Y-Ru-Rh compound Y3Ru2Rh in #65 by DFT (r2SCAN) => interband ε_2 at 0.5 eV 47, interband ε_2 at 0.75 eV 24, interband ε_2 at 1 eV 14, interband ε_2 at 1.25 eV 12, interband ε_2 at 1.5 eV 11, interband ε_2 at 2 eV 11
Li-Pt-Cd-Ga compound LiPt2CdGa2 in #164 by DFT (r2SCAN) => interband ε_2 at 3 eV 6.4, interband ε_2 at 5 eV 6.3